Calculated properties

With BEEF-vdW, on RPBE's structures, we obtain for the (111) face of HfZnAl2 in P4/mmm, tetragonal (slab: large) a BEEF-vdW hydrogen adsorption energy E_ads of -0.412 eV.